{"formula": "W2CO2", "sg": "P63/mmc", "xc": "DFT-r2SCAN", "magnetic moment per atom [μ_B/atom]": 0.0}